{"compound": "Y3Rh9In3Si2", "space_group": "P-62m", "method": "r2SCAN", "interband ε2 (3 eV)": 11, "interband ε2 (5 eV)": 9.1}
{"compound": "Ca-Cu-Ga compound Ca4CuGa", "space_group": "I422", "method": "r2SCAN", "interband ε2 (3 eV)": 2.9, "interband ε2 (5 eV)": 4.0}
{"compound": "La3Y2", "space_group": "R-3m", "method": "r2SCAN", "interband ε2 (0.5 eV)": 52, "interband ε2 (0.75 eV)": 42, "interband ε2 (1 eV)": 38, "interband ε2 (1.25 eV)": 33, "interband ε2 (1.5 eV)": 32, "interband ε2 (2 eV)": 24}
{"compound": "Mg3CuGa12", "space_group": "P4/mmm", "method": "r2SCAN", "interband ε2 (0.5 eV)": 142, "interband ε2 (0.75 eV)": 161, "interband ε2 (1 eV)": 115, "interband ε2 (1.25 eV)": 69, "interband ε2 (1.5 eV)": 39, "interband ε2 (2 eV)": 17}
{"compound": "Sr-Ag-Zn compound Sr2Ag5Zn4", "space_group": "Fmmm", "method": "r2SCAN", "interband ε2 (0.5 eV)": 128, "interband ε2 (0.75 eV)": 72, "interband ε2 (1 eV)": 43, "interband ε2 (1.25 eV)": 25, "interband ε2 (1.5 eV)": 16, "interband ε2 (2 eV)": 8.9}
{"compound": "Ta2GaC (tantalum gallium carbide)", "space_group": "R3m", "method": "r2SCAN", "interband ε2 (0.5 eV)": 15, "interband ε2 (0.75 eV)": 16, "interband ε2 (1 eV)": 17, "interband ε2 (1.25 eV)": 17, "interband ε2 (1.5 eV)": 23, "interband ε2 (2 eV)": 18}
{"compound": "Y-Mg-Au compound Y4Mg3Au", "space_group": "P4/mmm", "method": "r2SCAN", "interband ε2 (3 eV)": 9.3, "interband ε2 (5 eV)": 5.4}
{"compound": "Mg3Cu4Ga4", "space_group": "Immm", "method": "r2SCAN", "interband ε2 (0.5 eV)": 65, "interband ε2 (0.75 eV)": 44, "interband ε2 (1 eV)": 49, "interband ε2 (1.25 eV)": 52, "interband ε2 (1.5 eV)": 47, "interband ε2 (2 eV)": 21}
{"compound": "Heusler Cu2ZnAl", "method": "r2SCAN", "interband ε2 (0.5 eV)": 1.8, "interband ε2 (0.75 eV)": 0.52, "interband ε2 (1 eV)": 0.24, "interband ε2 (1.25 eV)": 0.15, "interband ε2 (1.5 eV)": 0.52, "interband ε2 (2 eV)": 27}
{"compound": "Pd-Cu-Au compound PdCu3Au7", "space_group": "P3m1", "method": "r2SCAN", "interband ε2 (3 eV)": 8.2, "interband ε2 (5 eV)": 4.8}
{"compound": "Ba2SnTaO6 (barium tin tantalum oxide)", "space_group": "I4/m", "method": "r2SCAN", "interband ε2 (0.5 eV)": 0.00, "interband ε2 (0.75 eV)": 0.00, "interband ε2 (1 eV)": 0.00, "interband ε2 (1.25 eV)": 0.00, "interband ε2 (1.5 eV)": 0.29, "interband ε2 (2 eV)": 0.37}
{"compound": "Sr-Pd-Pt-Zn compound Sr2PdPt3Zn4", "space_group": "P-4m2", "method": "r2SCAN", "interband ε2 (0.5 eV)": 51, "interband ε2 (0.75 eV)": 46, "interband ε2 (1 eV)": 35, "interband ε2 (1.25 eV)": 30, "interband ε2 (1.5 eV)": 28, "interband ε2 (2 eV)": 18}
{"compound": "Sc6IrP2 (scandium iridium phosphide)", "space_group": "P-62m", "method": "r2SCAN", "interband ε2 (0.5 eV)": 52, "interband ε2 (0.75 eV)": 36, "interband ε2 (1 eV)": 24, "interband ε2 (1.25 eV)": 26, "interband ε2 (1.5 eV)": 27, "interband ε2 (2 eV)": 12}
{"compound": "Ti-Fe-Co compound Ti4Fe3Co", "space_group": "Pmmm", "method": "r2SCAN", "interband ε2 (0.5 eV)": 36, "interband ε2 (0.75 eV)": 22, "interband ε2 (1 eV)": 21, "interband ε2 (1.25 eV)": 21, "interband ε2 (1.5 eV)": 23, "interband ε2 (2 eV)": 27}
{"compound": "Ca-Y-Pt compound Ca2YPt9", "space_group": "R-3m", "method": "r2SCAN", "interband ε2 (3 eV)": 12, "interband ε2 (5 eV)": 5.9}
{"compound": "TiGe (titanium germanide)", "space_group": "Cmcm", "method": "r2SCAN", "interband ε2 (0.5 eV)": 55, "interband ε2 (0.75 eV)": 43, "interband ε2 (1 eV)": 33, "interband ε2 (1.25 eV)": 26, "interband ε2 (1.5 eV)": 24, "interband ε2 (2 eV)": 18}
{"compound": "Ba-Zn-Ga-Sn compound BaZnGa2Sn", "space_group": "Imm2", "method": "r2SCAN", "interband ε2 (0.5 eV)": 97, "interband ε2 (0.75 eV)": 49, "interband ε2 (1 eV)": 27, "interband ε2 (1.25 eV)": 24, "interband ε2 (1.5 eV)": 24, "interband ε2 (2 eV)": 23}
{"compound": "K3Cu8Se6", "space_group": "C2/m", "method": "r2SCAN", "interband ε2 (3 eV)": 3.4, "interband ε2 (5 eV)": 5.9}
{"compound": "Mg-Rh-Ag-In compound Mg3RhAg2In3", "space_group": "P-62m", "method": "r2SCAN", "interband ε2 (3 eV)": 14, "interband ε2 (5 eV)": 3.7}
{"compound": "BaLaAl2Ge2 (barium lanthanum aluminum germanide)", "space_group": "P-3m1", "method": "r2SCAN", "interband ε2 (0.5 eV)": 29, "interband ε2 (0.75 eV)": 23, "interband ε2 (1 eV)": 26, "interband ε2 (1.25 eV)": 14, "interband ε2 (1.5 eV)": 11, "interband ε2 (2 eV)": 16}
{"compound": "Ca2RhCu3Ga4", "space_group": "P-4m2", "method": "r2SCAN", "interband ε2 (3 eV)": 6.6, "interband ε2 (5 eV)": 6.2}
{"compound": "Y4Pd12P", "space_group": "Im-3m", "method": "r2SCAN", "interband ε2 (0.5 eV)": 43, "interband ε2 (0.75 eV)": 32, "interband ε2 (1 eV)": 34, "interband ε2 (1.25 eV)": 18, "interband ε2 (1.5 eV)": 22, "interband ε2 (2 eV)": 21}
{"compound": "Cu-Ag-Al compound CuAg2Al6", "space_group": "Immm", "method": "r2SCAN", "interband ε2 (3 eV)": 22, "interband ε2 (5 eV)": 4.2}
{"compound": "BaCaAu3", "space_group": "Cmcm", "method": "r2SCAN", "interband ε2 (0.5 eV)": 51, "interband ε2 (0.75 eV)": 29, "interband ε2 (1 eV)": 15, "interband ε2 (1.25 eV)": 17, "interband ε2 (1.5 eV)": 17, "interband ε2 (2 eV)": 10}
{"compound": "Ca2Pt4SnSb3", "space_group": "P-4m2", "method": "r2SCAN", "interband ε2 (0.5 eV)": 48, "interband ε2 (0.75 eV)": 33, "interband ε2 (1 eV)": 23, "interband ε2 (1.25 eV)": 17, "interband ε2 (1.5 eV)": 17, "interband ε2 (2 eV)": 11}
{"compound": "W-Mn-Ir compound WMnIr2", "space_group": "I4/mmm", "method": "r2SCAN", "interband ε2 (0.5 eV)": 46, "interband ε2 (0.75 eV)": 44, "interband ε2 (1 eV)": 42, "interband ε2 (1.25 eV)": 41, "interband ε2 (1.5 eV)": 30, "interband ε2 (2 eV)": 32}
{"compound": "Zr3Te (zirconium telluride)", "space_group": "P21/m", "method": "r2SCAN", "interband ε2 (0.5 eV)": 62, "interband ε2 (0.75 eV)": 48, "interband ε2 (1 eV)": 34, "interband ε2 (1.25 eV)": 28, "interband ε2 (1.5 eV)": 24, "interband ε2 (2 eV)": 21}
{"compound": "La-Pt-Ag-Al compound LaPtAgAl5", "space_group": "Imm2", "method": "r2SCAN", "interband ε2 (3 eV)": 16, "interband ε2 (5 eV)": 6.6}
{"compound": "Ca3Pt2Si4 (calcium platinum silicide)", "space_group": "C2/m", "method": "r2SCAN", "interband ε2 (0.5 eV)": 22, "interband ε2 (0.75 eV)": 25, "interband ε2 (1 eV)": 22, "interband ε2 (1.25 eV)": 12, "interband ε2 (1.5 eV)": 10, "interband ε2 (2 eV)": 13}
{"compound": "Ag-Zn compound AgZn", "space_group": "Cmmm", "method": "r2SCAN", "interband ε2 (3 eV)": 8.5, "interband ε2 (5 eV)": 3.3}
{"compound": "LaIr3Si2", "space_group": "P6/mmm", "method": "r2SCAN", "interband ε2 (3 eV)": 8.9, "interband ε2 (5 eV)": 7.5}
{"compound": "Zr3Ir2CuGa2Al", "space_group": "Amm2", "method": "r2SCAN", "interband ε2 (0.5 eV)": 18, "interband ε2 (0.75 eV)": 27, "interband ε2 (1 eV)": 37, "interband ε2 (1.25 eV)": 40, "interband ε2 (1.5 eV)": 37, "interband ε2 (2 eV)": 23}